DFT results

La1 O1 S1 (Cmce)
functional: r2SCAN
frequency of the strongest IR mode: 284 cm⁻¹
integrated intensity of the strongest infrared absorption band: 632 km/mol
sum of IR intensities: 2038 km/mol
highest LO frequency of the IR-active modes: 508 cm⁻¹

CH3LaO7S (P43)
functional: r²SCAN+rVV10 and r²SCAN
frequency of the strongest IR mode: 3469 cm⁻¹
integrated intensity of the strongest infrared absorption band: 1270 km/mol
sum of IR intensities: 9416 km/mol
highest LO frequency of the IR-active modes: 3663 cm⁻¹